| Crystal | Space group | System | Method | Remark | Result |
|---|---|---|---|---|---|
| CHg2V2 | P-3m1 | - | DFT-r2SCAN | - | calculated bandgap 0.00 eV |
| AsCdPSi | Cc | p-type carriers | r²SCAN + SOC | - | maximum PF/τ at 300 K with a Seebeck coefficient of at least 100 μV/K in magnitude 8.8 ×10¹⁰ W/(m K² s) |
| ferroelectric lithium metatantalate | - | Mo at the Li position | DFT-HSE06 | further charges may be stable | spectral width of the emission at T = 300 K (e⁻ capture, initial q = +4) 0.75 eV |
| Nb4Ru | R-3m | - | DFT (LDA) | - | mean density of states in a window of roughly ±0.4 eV centred on EF 0.655 states/eV per atom |